Simulation summary

## Zn0.4375Cd0.5625Se0.75Te0.25/InP heterojunction, (110) orientation, at the in-plane lattice constant of InP
HSE06 with spin–orbit coupling results
VBM of Zn0.4375Cd0.5625Se0.75Te0.25 relative to InP: -0.001 eV
calculated band gap of Zn0.4375Cd0.5625Se0.75Te0.25: 1.419 eV
calculated band gap of InP: 1.384 eV

## SrxCa1−xSnO3 (x = 0.5)/SrSnxTi1−xO3 (x = 0.5) heterojunction, (001) orientation, at the in-plane lattice constant of SrSn0.5Ti0.5O3
a dielectric-dependent hybrid with spin–orbit coupling results
VBM of Sr0.5Ca0.5SnO3 relative to SrSn0.5Ti0.5O3: -0.415 eV
calculated band gap of Sr0.5Ca0.5SnO3: 4.731 eV
calculated band gap of SrSn0.5Ti0.5O3: 5.251 eV

## GaAs/Hg0.25Zn0.0625Mg0.6875S heterojunction, (110) orientation, at the in-plane lattice constant of GaAs
HSE06 with spin–orbit coupling results
VBM of GaAs relative to Hg0.25Zn0.0625Mg0.6875S: 1.753 eV
calculated band gap of GaAs: 1.304 eV
calculated band gap of Hg0.25Zn0.0625Mg0.6875S: 2.878 eV

## β-AlxIn1−xGaO3 (x = 0.5)/β-(InxGa1−x)2O3 (x = 0.25) heterojunction, (−201) orientation, at the in-plane lattice constant of β-Al0.5In0.5GaO3
a dielectric-dependent hybrid with spin–orbit coupling results
remark: this method failed a lab check: barrier for holes
VBM of β-Al0.5In0.5GaO3 relative to β-In0.5Ga1.5O3: 0.0920 eV

## LaxBi1−xLuO3 (x = 0.5)/SrZrO3 heterojunction, (001) orientation, at the in-plane lattice constant of SrZrO3
a dielectric-dependent hybrid with spin–orbit coupling results
VBM of La0.5Bi0.5LuO3 relative to SrZrO3: 1.223 eV
calculated band gap of La0.5Bi0.5LuO3: 3.939 eV
calculated band gap of SrZrO3: 5.925 eV

## AlxGa1−xN (x = 0.1875)/AlxGa1−xN (x = 0.0625) heterojunction, (10−10) orientation, at the in-plane lattice constant of Al0.1875Ga0.8125N
HSE06 with spin–orbit coupling results
remark: this method failed a lab check: barrier for holes
VBM of Al0.1875Ga0.8125N relative to Al0.0625Ga0.9375N: -0.0842 eV

## β-(AlxGa1−x)2O3 (x = 0.125)/β-AlInxGa1−xO3 (x = 0.25) heterojunction, (010) orientation, at the in-plane lattice constant of β-Ga2O3
a dielectric-dependent hybrid with spin–orbit coupling results
remark: this method failed a lab check: barrier for holes
VBM of β-Al0.25Ga1.75O3 relative to β-AlIn0.25Ga0.75O3: 0.132 eV

## Al0.4375Ga0.5625As0.6875P0.3125/Ge on GaAs(110)
HSE06 with spin–orbit coupling results
VBM of Al0.4375Ga0.5625As0.6875P0.3125 relative to Ge: -0.983 eV
calculated band gap of Al0.4375Ga0.5625As0.6875P0.3125: 1.959 eV
calculated band gap of Ge: 0.711 eV

## BaSn0.25Ti0.75O3/SrSnO3 on BaSn0.25Ti0.75O3(001)
a dielectric-dependent hybrid with spin–orbit coupling results
VBM of BaSn0.25Ti0.75O3 relative to SrSnO3: 0.667 eV
calculated band gap of BaSn0.25Ti0.75O3: 3.47 eV
calculated band gap of SrSnO3: 4.36 eV

## β-Al0.5In0.25Ga1.25O3/β-Al0.25In0.25Ga1.5O3 heterojunction, (−201) orientation, at the in-plane lattice constant of β-Ga2O3
a dielectric-dependent hybrid with spin–orbit coupling results
remark: this method failed a lab check: barrier for holes
VBM of β-Al0.5In0.25Ga1.25O3 relative to β-Al0.25In0.25Ga1.5O3: 0.029 eV

## β-Ga2O3/β-Al1.25In0.5Ga0.25O3 heterojunction, (010) orientation, at the in-plane lattice constant of β-Al1.25In0.5Ga0.25O3
a dielectric-dependent hybrid with spin–orbit coupling results
remark: this method failed a lab check: barrier for holes
VBM of β-Ga2O3 relative to β-Al1.25In0.5Ga0.25O3: 0.146 eV

## CdS1−xSex (x = 0.8125)/InP1−xSbx (x = 0.125) heterojunction, (110) orientation, at the in-plane lattice constant of InP0.875Sb0.125
HSE06 with spin–orbit coupling results
VBM of CdS0.1875Se0.8125 relative to InP0.875Sb0.125: -0.672 eV
calculated band gap of CdS0.1875Se0.8125: 1.462 eV
calculated band gap of InP0.875Sb0.125: 0.912 eV